Calculated properties

At the r²SCAN+DMFT at 600 K level, Ba4Nb4O11 (P4/mmm) shows a magnetic-ion character at the poorer band edge in DMFT, set to 0 if gapless or if a wide band determines the gap of 0.00 %.

At the r²SCAN with HSE06 band edges level, a Ni self-interstitial (Niᵢ) in NiBaO₂ (Cmcm) shows a (+1/0) charge transition level above the VBM of 1.51 eV, a (+1/0) charge transition level below the CBM of 1.17 eV, a (0/−3) charge transition level above the VBM of 1.74 eV and a (0/−3) charge transition level below the CBM of 0.95 eV.

At the DFT-r2SCAN level, Sc₃S₄ (I4/mmm) (under biaxial strain of +1.6% in the (100) plane) shows a cell volume per atom of 20.2 Å^3/atom.

At the DFT-r2SCAN level, MoSc₂Ba₃O₉ (P3̄m1) (temperature: 300 K) shows a frequency at 50% cumulative lattice thermal conductivity for 100 nm grains of 107 cm-1 and a frequency at 90% cumulative lattice thermal conductivity for 100 nm grains of 318 cm-1.

At the r²SCAN+rVV10 with HSE06 band edges level, Fm-3m Co2FeAl(110) on P21/m Bi2In4S9(001) (remark: this method failed a lab check: a barrier's change between two metals on one substrate) shows a barrier height ΦBp of 1.82 eV.

According to r²SCAN+rVV10, Bi₄In (C2/m) has an imaginary part of the dielectric constant due to interband transitions at 0.5 eV of 148, an imaginary part of the dielectric constant due to interband transitions at 0.75 eV of 93, an imaginary part of the dielectric constant due to interband transitions at 1 eV of 66, an imaginary part of the dielectric constant due to interband transitions at 1.25 eV of 48, an imaginary part of the dielectric constant due to interband transitions at 1.5 eV of 35 and an imaginary part of the dielectric constant due to interband transitions at 2 eV of 18.

According to DFT-r2SCAN, D019 Co₃Ti (P6₃/mmc) has a calculated band gap of 0.00 eV.

At the DFT-r2SCAN level, ZnPt₉Fe₂ (P4/mmm) (remark: metallic, and in good metals electrons carry most of the heat) shows a bulk-to-shear modulus ratio of 2.65, a longitudinal sound velocity of 4.50 km s⁻¹, a transverse sound velocity of 2.25 km s⁻¹, an average elastic wave velocity vm of 2.53 km s⁻¹, a Debye temp. of 307 K and a lower limit of lattice thermal conductivity of 0.84 W m-1 K-1.

According to r²SCAN+rVV10, Y₂Se₃ (yttrium(III) selenide) (R3̄c) has a cell volume per atom of 28.5 Å^3/atom.

At the DFT-r2SCAN level, CsCuAlF6 (Imma) shows a ΔE_hull of 0.0 meV atom⁻¹, a cohesive energy per atom of 4.57 eV atom⁻¹ and a crystal density of 4.35 g/cm3.

At the BEEF-vdW level, Ag₃Ca₂ (Immm) (using the Ca₂Pd₃ cell parameters) shows a density of electronic states g(E) within roughly 0.2 eV on either side of the Fermi level of 0.536 states/eV per atom.

At the G₀W₀@PBEsol level, Ta₅CN₄ (P6̄m2) (start: PBEsol) shows a PBEsol+G0W0 quasiparticle lifetime of electrons 2 eV above the Fermi level of 15.6 fs, an electron inelastic mean free path at 2 eV (G0W0 on top of PBEsol) of 8.0 nm, a τh at 2 eV (G₀W₀, PBEsol starting point) of 4.6 fs, a hole IMFP at 2 eV from PBEsol-based G0W0 of 1.2 nm and an electron inelastic mean free path at 5 eV (G0W0 on top of PBEsol) of 1.3 nm.

At the DFT-r2SCAN level, NbTi₅Sb₂ (P4̄m2) (remark: metallic, and in good metals electrons carry most of the heat) shows a bulk-to-shear modulus ratio of 2.02, a longitudinal sound velocity of 5.65 km s⁻¹, a transverse sound velocity of 3.09 km s⁻¹, an average elastic wave velocity vm of 3.44 km s⁻¹, a Debye temp. of 391 K and a lower limit of lattice thermal conductivity of 0.96 W m-1 K-1.

According to DFT (LDA), CoRu₂Ta (P4/mmm) has a ΔHf of -0.22 eV atom⁻¹.

At the r²SCAN+rVV10 level, the SnS₂/WSeTe vdW heterojunction (remark: unreliable, as it has next to no gap) shows an Eb of 14.96 meV Å⁻², an interlayer distance of 3.682 Å and an interface dipole energy of 0.277 eV.

According to DFT-PBEsol, Bi₄Pt₃NiLa₄ (P4̄3m) has a vt (polycrystal) of 1.857 km s⁻¹ and a Debye characteristic temperature from elastic data of 207.9 K.

At the DFT-r2SCAN level, Er₂Si₂O₇ (erbium disilicate) (P2₁/c) shows an average QTAIM atomic volume of Er of 13.1 Å³, an average QTAIM atomic volume of Si of 2.7 Å³ and an average QTAIM atomic volume of O of 15.3 Å³.

According to DFT-r2SCAN, Yb5Pt2 (C2/c) has a second-order elastic constant C11 of 75.9 GPa, a second-order elastic constant C12 of 31.0 GPa, a second-order elastic constant C13 of 41.1 GPa, a second-order elastic constant C22 of 63.2 GPa, a second-order elastic constant C23 of 42.9 GPa and a second-order elastic constant C33 of 85.5 GPa.

At the r²SCAN+rVV10 level, the AgI (110)/CuAlSe₂ (110) interface shows an ideal work of separation (W_sep) of 0.351 J m-2, a shortest nearest-neighbour distance across the interface of 2.58 Å and an interface dipole potential of -0.375 eV.

According to r²SCAN+rVV10, Fm-3m LaMg3(100) on Fm-3m HfN(100) has an ideal work of separation (W_sep) of 1.80 J m-2, a shortest nearest-neighbour distance across the interface of 2.25 Å and a junction contact potential of 1.08 eV.

At the DFT (LDA) level, GeSSe (P2₁/c) shows a ΔHf of -0.27 eV atom⁻¹.

At the r²SCAN+U level, Sc₂MnCoO₆ (P2₁/c) (temperature: 300 K) shows a frequency below which phonons contribute 50% of κL of 80 cm-1 and a frequency below which phonons contribute 90% of κL of 294 cm-1.

According to r²SCAN+rVV10, TiCrBa₂Se₆ (P3̄m1) has an electronic density of states at the Fermi level N(EF) of 0.71 per eV per atom.

According to r²SCAN+SOC, Bi₂Mg₂Sr (P3̄m1) (remark: The undoped crystal's own electrons and holes change the coefficient by 10 μV/K or more up to 10¹⁸ per cm³ at 600 K and up to 10¹⁹ at 900 K, and the second set's often at heavier doping and lower temperature too. Those values hang on the gap, and on giving electrons and holes the same relaxation time. r2SCAN usually makes a gap too narrow. HSE06 gives these bands a gap of 0.50 eV) has a relaxation-time-normalized electrical conductivity of the undoped crystal parallel to the a axis at 300 K of 2e-05 ×10¹⁸ per Ω m s, a relaxation-time-normalized electrical conductivity of the undoped crystal parallel to the a axis at 600 K of 0.023 ×10¹⁸ per Ω m s, a relaxation-time-normalized electrical conductivity of the undoped crystal parallel to the a axis at 900 K of 0.31 ×10¹⁸ per Ω m s, a relaxation-time-normalized electrical conductivity of the undoped crystal parallel to the c axis at 300 K of 1.1e-05 ×10¹⁸ per Ω m s, a relaxation-time-normalized electrical conductivity of the undoped crystal parallel to the c axis at 600 K of 0.012 ×10¹⁸ per Ω m s and a relaxation-time-normalized electrical conductivity of the undoped crystal parallel to the c axis at 900 K of 0.17 ×10¹⁸ per Ω m s.